{"formula": "TiSiC2", "sg": "P63mc, no. 186", "xc": "PBEsol", "conventional cell volume [Å³]": 92.35, "number of atoms in the cell": 8}
{"formula": "InMnVBr6", "sg": "P312, no. 149", "xc": "PBEsol", "conventional cell volume [Å³]": 261.6, "number of atoms in the cell": 9}
{"formula": "Sc4P3S", "sg": "I4/mmm, no. 139", "xc": "r2SCAN", "conventional cell volume [Å³]": 296.0, "number of atoms in the cell": 16, "volume per atom [Å³]": 18.50}
{"formula": "AgTcCl6", "sg": "P-1, no. 2", "xc": "r2SCAN", "conventional cell volume [Å³]": 186.6, "number of atoms in the cell": 8, "volume per atom [Å³]": 23.32}
{"formula": "SrGaAl", "sg": "P4/nmm", "xc": "r2SCAN", "conventional cell volume (Z = 2) [Å³]": 149.1}
{"formula": "KVO2(SO4)·H2O", "sg": "P21/c", "xc": "HSE06", "conventional cell volume [Å³]": 580.3, "number of formula units Z": 4, "volume per atom [Å³]": 12.09}
{"formula": "Ge2SeTe", "sg": "P21/m, no. 11", "xc": "LDA", "conventional cell volume [Å³]": 191.2, "number of atoms in the cell": 8}
{"formula": "NbMoInB2", "sg": "Immm, no. 71", "xc": "r2SCAN+rVV10", "conventional cell volume (60 atoms) [Å³]": 831.0}
{"formula": "H4PbNCl3", "sg": "R3", "xc": "PBEsol", "conventional cell volume (hexagonal axes) [Å³]": 509.8, "number of atoms in the cell": 27, "volume per atom [Å³]": 18.88}
{"formula": "Be2CdSSe2", "sg": "Cmc21, no. 36", "xc": "PBE0", "conventional cell volume (Z = 4) [Å³]": 462.2}
{"formula": "NaAgS", "sg": "F-43m", "xc": "PET-MAD-S 1.6+D3(BJ) (machine-learned potential)", "conventional cell volume [Å³]": 241.4, "number of atoms in the cell": 12}
{"formula": "Fe3Ir4Be", "sg": "P-3m1", "xc": "r2SCAN", "conventional cell volume (24 atoms) [Å³]": 307.0, "volume per atom [Å³]": 12.79}
{"formula": "Sc4AlInN6", "sg": "C2/m, no. 12", "xc": "PBEsol", "conventional cell volume (24 atoms) [Å³]": 263.5, "volume per atom [Å³]": 10.98}
{"formula": "antiperovskite Mn3AgN", "xc": "PBE", "conventional cell volume (5 atoms) [Å³]": 64.26}
{"formula": "Pd9Sn2Pb", "sg": "P-3m1, no. 164", "xc": "SCAN+rVV10", "conventional cell volume (Z = 1) [Å³]": 192.5}
{"formula": "AgAl31O48", "sg": "R3", "xc": "r2SCAN", "conventional cell volume (hexagonal axes, Z = 3) [Å³]": 2069, "volume per atom [Å³]": 8.620}